Simulation summary

Formula & Symmetry & Functional & Result \\
\hline
tantalum niobium carbide TaNbC & #156 & PBE & cell volume V (3 atoms) 42.30 Å³ \\
AlB$_{5}$N$_{3}$P$_{3}$ & #38 & GFN1-xTB (tight binding) & conventional cell volume (Z = 2) 300.8 Å³ \\
intermetallic Ir$_{5}$Rh & #38 & PBEsol & unit cell volume (12 atoms) 168.2 Å³ \\
intermetallic W$_{4}$Nb & #166 & PET-OMAD-S (machine-learned potential) & unit cell volume (hexagonal axes) 240.4 Å³; number of formula units Z 3; volume per atom 16.03 Å³ \\
simple cubic arsenic & - & PBEsol & unit cell volume (1 atom) 19.50 Å³ \\
NdCr2AsO & I41/amd & BEEF-vdW & unit cell volume 684.8 Å³; number of atoms in the cell 40 \\
GaGeSe & #166 & rVV10 & unit cell volume (hexagonal axes, 18 atoms) 457.7 Å³ \\
barium palladium phosphide Ba$_{2}$Pd$_{3}$P$_{3}$ & #71 & HSE06 & conventional cell volume (Z = 4) 658.9 Å³; volume per atom 20.59 Å³ \\
Fe(HF2)F2 & Cc & r²SCAN+U & unit cell volume (Z = 4) 261.4 Å³; volume per atom 10.89 Å³ \\
Pb$_{4}$SSe$_{2}$Te & #160 & PET-OMAD-S (machine-learned potential) & unit cell volume (hexagonal axes) 694.0 Å³; number of atoms in the cell 24 \\
AgNiAu3Sn & R3m & r2SCAN & unit cell volume (hexagonal axes, 18 atoms) 325.9 Å³ \\
Rb$_{3}$Ti$_{3}$O(PO$_{4}$)$_{3}$(P$_{2}$O$_{7}$) & #29 & optB86b-vdW & unit cell volume 1725 Å³; number of formula units Z 4 \\
intermetallic Fe$_{2}$Co$_{3}$Pd & #99 & r2SCAN & volume of the conventional unit cell 72.42 Å³; number of formula units Z 1 \\
chalcopyrite CuAlS2 & I-42d & LDA & volume of the unit cell 281.5 Å³; number of formula units Z 4 \\
intermetallic CoPd$_{2}$CuSn$_{4}$ & #156 & r²SCAN+rVV10 & cell volume (8 atoms) 148.8 Å³; volume per atom 18.60 Å³ \\
intermetallic Pt$_{3}$Cu$_{3}$Al$_{2}$ & #47 & r2SCAN & unit cell volume (8 atoms) 107.3 Å³ \\
intermetallic AgZn$_{5}$ & #189 & rVV10 & conventional cell volume (Z = 1) 93.80 Å³; volume per atom 15.63 Å³ \\
Ag & Fm-3m & WC & unit cell volume (4 atoms) 67.06 Å³; volume per atom 16.76 Å³ \\
NiAs-type NiBi & P63/mmc & PBEsol & cell volume V 75.48 Å³; number of formula units Z 2 \\
C20H14N2O8 & P-1 & r²SCAN+D3(BJ) & volume of the conventional unit cell (44 atoms) 413.6 Å³; volume per atom 9.400 Å³ \\
gallium aluminum carbide GaAl$_{2}$C & #166 & r2SCAN & volume of the conventional unit cell (hexagonal axes, Z = 3) 175.8 Å³ \\
intermetallic ZrFe$_{3}$Co$_{3}$Ga$_{6}$ & #2 & r2SCAN & cell volume V 177.1 Å³; number of atoms in the cell 13 \\
silver lanthanum manganese oxide AgLaMn$_{2}$O$_{6}$ & #74 & PBE & cell volume V 497.2 Å³; number of atoms in the cell 40 \\
silver gold vanadium sulfide Ag$_{2}$AuVS$_{4}$ & #121 & r2SCAN & cell volume 350.2 Å³; number of atoms in the cell 16 \\
intermetallic ThNi$_{2}$In$_{2}$ & #11 & r2SCAN & conventional cell volume 199.5 Å³; number of atoms in the cell 10 \\
V2Rh5Ga2Al & R-3m & r2SCAN & cell volume (hexagonal axes, Z = 3) 410.4 Å³ \\
Cu2InMnSe4 (copper indium manganese selenide) & I-42m & HSE06 & unit cell volume 381.9 Å³; number of atoms in the cell 16 \\
lead sulfide Pb$_{2}$S$_{3}$ & #12 & r²SCAN+rVV10 & conventional cell volume (Z = 2) 269.0 Å³ \\
Ce2AlSi3 & Imm2 & r2SCAN & volume of the unit cell 256.2 Å³; number of atoms in the cell 12; volume per atom 21.35 Å³ \\
barium aluminum gallium oxide BaAlGaO$_{4}$ & #1 & vdW-DF3-opt2 & unit cell volume 216.7 Å³; number of formula units Z 2 \\
Bi2Sr2MgCu2O8 & I4/mmm & PBE+D3(BJ) & volume of the unit cell (30 atoms) 415.2 Å³ \\
AlB$_{2}$N$_{2}$P & #8 & PBE+D3(BJ) & unit cell volume (24 atoms) 268.6 Å³; volume per atom 11.19 Å³ \\